Crystal; Symmetry; Theory; Result
TaCoP; Pnma; PBE; "unit cell volume 152.8 Å³; number of atoms in the cell 12"
intermetallic Mg₄Pd₂Ag₃; P3̄m1, trigonal; r²SCAN+D3(BJ)-ATM; "volume of the unit cell 150.2 Å³; number of atoms in the cell 9"
rock-salt TaC; Fm-3m; MS2; cell volume V (Z = 4) 87.88 Å³
Li₈O₆Si; P6₃cm, hexagonal; LDA; "unit cell volume 253.6 Å³; number of formula units Z 2"
intermetallic TiPd₂Zn; I4/mmm, tetragonal; revTPSS; "volume of the unit cell 114.0 Å³; number of atoms in the cell 8"
EuPdZn; Pnma; r2SCAN; unit cell volume (12 atoms) 251.5 Å³
BiF₄Nb₈O₂₈Ta₃; Cmmm, orthorhombic; HSE06; "unit cell volume 1064 Å³; number of formula units Z 2"
LiNOSi; Pmmn, orthorhombic; r2SCAN; "conventional cell volume 60.07 Å³; number of formula units Z 2; volume per atom 7.509 Å³"
ordered Ta₀.₂₅Nb₀.₇₅; Fm3̄m, cubic; MACE-MPA-0 (machine-learned potential); "cell volume 292.4 Å³; number of atoms in the cell 16"
ordered Sn₀.₇₅Si₀.₂₅C; P4̄3m, cubic; SevenNet-l3i5 (machine-learned potential); unit-cell volume (8 atoms) 117.7 Å³
HfZrTi2Te8; P2/m; rev-vdW-DF2; "unit cell volume 677.4 Å³; number of formula units Z 2"
intermetallic LiMgAg₃Al; I4/mmm, tetragonal; r2SCAN; "unit cell volume 393.1 Å³; number of formula units Z 4; volume per atom 16.38 Å³"